Task: estimate the r²SCAN+rVV10 shifted to the HSE06 gap result for CsCdIBr2 (space group P21/m).
Answer: photon energy at which the direct absorption coefficient reaches 1 μm⁻¹ 4.03 eV, calculated E_onset − E_g 0.03 eV, photon energy at which the direct absorption coefficient reaches 10 μm⁻¹ 4.67 eV, direct optical absorption coefficient α at λ = 589 nm 0.00 per μm and ideal solar cell efficiency for a 0.5 μm thick absorber with direct absorption only 0.0 %

Q: What does r²SCAN shifted to the HSE06 gap + spin-orbit coupling give for Rb2U3ZrO12 (space group R-3m)?
A: The photon energy at which the direct absorption coefficient reaches 1 μm⁻¹ is 3.55 eV, the calculated E_onset − E_g is 0.26 eV, the photon energy at which the direct absorption coefficient reaches 10 μm⁻¹ is 4.33 eV, the direct optical absorption coefficient α at λ = 589 nm is 0.00 per μm and the ideal solar cell efficiency for a 0.5 μm thick absorber with direct absorption only is 1.1 %.

Task: estimate the r²SCAN+rVV10 shifted to the HSE06 gap result for C14H8Br2O2 (space group P21212).
Answer: photon energy at which the direct absorption coefficient reaches 1 μm⁻¹ 3.65 eV, calculated E_onset − E_g 0.12 eV, photon energy at which the direct absorption coefficient reaches 10 μm⁻¹ 3.99 eV, direct optical absorption coefficient α at λ = 589 nm 0.00 per μm and ideal solar cell efficiency for a 0.5 μm thick absorber with direct absorption only 0.7 %

Task: estimate the r²SCAN shifted to the HSE06 gap result for BaZnTi2O6 (space group C2/c).
Answer: photon energy at which the direct absorption coefficient reaches 1 μm⁻¹ 5.02 eV, calculated E_onset − E_g 0.14 eV, photon energy at which the direct absorption coefficient reaches 10 μm⁻¹ 5.41 eV, direct optical absorption coefficient α at λ = 589 nm 0.00 per μm and ideal solar cell efficiency for a 0.5 μm thick absorber with direct absorption only 0.0 %